{"compound": "BaSrPH", "space_group": "No. 14", "method": "a fit to the RPA's screening (on r²SCAN's bands)", "range-separation parameter of the model dielectric function [Å⁻¹]": 1.18}
{"compound": "LiAl2PS2", "space_group": "No. 58", "method": "a fit to the RPA's screening (on r²SCAN's bands)", "range-separation parameter of the model dielectric function [Å⁻¹]": 1.20}